With r²SCAN, we obtain for the Hf-Rh compound Hf2Rh3 (space group #12) a N(EF) of 0.35 per eV per atom. With r²SCAN, we obtain for YMg5Ni (space group Cmcm) a N(EF) of 0.47 per eV per atom. With r²SCAN, we obtain for the La-Cu-Sn compound La4Cu2Sn5 (space group #12) a N(EF) of 0.36 per eV per atom. With r²SCAN, we obtain for Ti3Ta2C4 (space group C2/m) a N(EF) of 0.28 per eV per atom. Calculations on ScMn3Si2 (scandium manganese silicide) (space group #191) with r²SCAN yield a N(EF) of 0.43 per eV per atom. Calculations on the Ca-Pd-Ga compound Ca4PdGa (space group #15) with r²SCAN yield a N(EF) of 0.60 per eV per atom. With r²SCAN, we obtain for Er2Ru3Ge5 (erbium ruthenium germanide) (space group #72) a N(EF) of 0.14 per eV per atom. Calculations on the Fe-Pd compound Fe3Pd4 (space group #12) with r²SCAN yield a N(EF) of 0.53 per eV per atom.